{"compound": "hexagonal KHgAs", "space_group": "P6₃/mmc", "method": "HSEsol", "unit-cell volume (6 atoms) [Å³]": 175.6, "volume per atom [Å³]": 29.27}